NbCrMo2C2N2 [No. 164] (uniaxial strain ∥ [11-20]: +3%) was studied in PET-OMat-S (machine-learned potential), where its strain energy Es equals 12.18 meV per atom and its uniaxial stress (+ tensile, − compressive) equals 12.72 GPa.
C18H20O4 [No. 2] was studied in r²SCAN+rVV10, where its distance between the nearest carbon and hydrogen atoms equals 1.08 angstrom, its nearest-neighbour C–C distance equals 1.39 angstrom and its distance between the nearest carbon and oxygen atoms equals 1.40 angstrom.